Computed values

AgAlSiS4 [I-4, No. 82] by GGA-PBEsol -> conventional cell volume (14 atoms) 299.0 Å³
BaV6O11 [P6_3/mmc, No. 194] by r2SCAN+D4 -> conventional cell volume (Z = 2) 383.0 Å³, volume per atom 10.64 Å³
Li3Cu2P2 [R-3m, No. 166] by r²SCAN -> conventional cell volume (hexagonal axes, Z = 3) 301.3 Å³, volume per atom 14.35 Å³
EuLaPd2Sb2 [P-3m1, No. 164] by HSE -> conventional cell volume (Z = 1) 156.2 Å³
GdTlS2 [R-3m, No. 166] by HSE -> conventional cell volume (hexagonal axes) 323.8 Å³, number of formula units Z 3, volume per atom 26.99 Å³
Ag3Al5 [P4/mmm, No. 123] by GGA-PBEsol -> conventional cell volume (8 atoms) 130.1 Å³, volume per atom 16.27 Å³
LuMoN3 [Ama2, No. 40] by GGA-PBEsol -> conventional cell volume (20 atoms) 275.6 Å³
ZnSnO3 [C2/m, No. 12] by rigid-ion Morse (force field) -> conventional cell volume (20 atoms) 242.4 Å³
BaHf15O31 [P1, No. 1] by r²SCAN -> conventional cell volume 565.9 Å³, number of atoms in the cell 47
YZr2Sn [Cmcm, No. 63] by r²SCAN -> conventional cell volume 411.8 Å³, number of formula units Z 4
LiFeZr2O6 [R3, No. 146] by rigid-ion Morse (force field) -> conventional cell volume (hexagonal axes) 346.3 Å³, number of atoms in the cell 30, volume per atom 11.54 Å³
Ce2Sc3Si4 [Pnma, No. 62] by r²SCAN -> conventional cell volume 769.7 Å³, number of atoms in the cell 36
MgCd4SeTe4 [Imm2, No. 44] by PET-OMat-S (machine-learned potential) -> conventional cell volume 688.7 Å³, number of atoms in the cell 20
CdMg4SSe4 [Imm2, No. 44] by PET-MAD-S 1.6 (machine-learned potential) -> conventional cell volume 521.5 Å³, number of formula units Z 2
BaCuGa3 [Cmcm, No. 63] by r2SCAN+rVV10 -> conventional cell volume 417.8 Å³, number of atoms in the cell 20, volume per atom 20.89 Å³
HfZrN [Pm] by GGA-PBEsol -> conventional cell volume 184.5 Å³, number of atoms in the cell 12
Co4Pt5Cd [P4/mmm, No. 123] by DFT-LDA -> conventional cell volume (Z = 1) 132.9 Å³
CaSrTi2O6 [P4mm, No. 99] by MACE-MPA-0+D3(BJ) (machine-learned potential) -> conventional cell volume 118.4 Å³, number of atoms in the cell 10, volume per atom 11.84 Å³
Tm5S7 [C2/m, No. 12] by r2SCAN+rVV10 -> conventional cell volume 514.3 Å³, number of formula units Z 2
Y2Mo3O12 [P-1, No. 2] by r²SCAN -> conventional cell volume (Z = 2) 458.7 Å³, volume per atom 13.49 Å³
CsTlBr3 [Fm-3m] by SevenNet-l3i5 (machine-learned potential) -> conventional cell volume (Z = 8) 1673 Å³, volume per atom 41.82 Å³
Ga3AlP2NAs [Pm, No. 6] by GGA-PBEsol -> conventional cell volume (Z = 1) 146.2 Å³, volume per atom 18.27 Å³
RuCu3 [Pmmm] by PET-MAD-S 1.6 (machine-learned potential) -> conventional cell volume 48.63 Å³, number of atoms in the cell 4
low cristobalite (SiO2) by r2SCAN+rVV10 -> conventional cell volume (Z = 4) 161.9 Å³
Y3ScIn4 [Im-3m, No. 229] by r²SCAN -> conventional cell volume (16 atoms) 408.5 Å³
CdZn4SeTe4 [Imm2, No. 44] by PET-OMat-S (machine-learned potential) -> conventional cell volume (20 atoms) 591.1 Å³
MgLa2TaO6 [R-3, No. 148] by GGA-PBEsol -> conventional cell volume (hexagonal axes) 375.3 Å³, number of formula units Z 3
InGa2AlP4 [P-42m, No. 111] by r²SCAN -> conventional cell volume 172.9 Å³, number of formula units Z 1
CrRu [Pm-3m, No. 221] by r2SCAN-L -> conventional cell volume 26.59 Å³, number of formula units Z 1
SrZn4O5 [C2/m, No. 12] by rigid-ion Morse (force field) -> conventional cell volume (Z = 2) 220.5 Å³
C7H6As2 [P2_1, No. 4] by rVV10 -> conventional cell volume (30 atoms) 358.1 Å³, volume per atom 11.94 Å³
Ca2NbSnO6 [I4/m, No. 87] by r²SCAN -> conventional cell volume (Z = 2) 254.4 Å³, volume per atom 12.72 Å³